Computed values

r2SCAN meta-GGA run on Ti₂RuSi (titanium ruthenium silicide) (space group P31m) finished: volume of the conventional unit cell = 881.4 Å³, number of atoms in the cell = 60
PET-OMAD-S (machine-learned potential) run on Ag₅Cu₃ intermetallic (space group P4/mmm) finished: cell volume (8 atoms) = 117.3 Å³, volume per atom = 14.67 Å³
HSE06 hybrid DFT run on H4SnNBr3 (space group R3) finished: unit cell volume (hexagonal axes, 27 atoms) = 631.7 Å³
EAM (force field) run on NiCu₂ intermetallic (space group Fmmm) finished: volume of the conventional unit cell = 138.4 Å³, number of atoms in the cell = 12
PET-OMat-S (machine-learned potential) run on LiNbRuSi (lithium niobium ruthenium silicide) (space group F4̄3m) finished: volume of the unit cell (Z = 4) = 221.4 Å³, volume per atom = 13.84 Å³
GGA-PBEsol run on Ag2RhAu (space group Cmmm) finished: cell volume = 127.3 Å³, number of atoms in the cell = 8
r2SCAN meta-GGA run on Sr₂HgIrO₆ (strontium mercury iridium oxide) (space group R3̄) finished: unit cell volume (hexagonal axes) = 420.3 Å³, number of atoms in the cell = 30, volume per atom = 14.01 Å³
HSE06 hybrid DFT run on NaInGa₂S₄ (sodium indium gallium sulfide) (space group I4/m) finished: volume of the conventional unit cell = 385.4 Å³, number of formula units Z = 2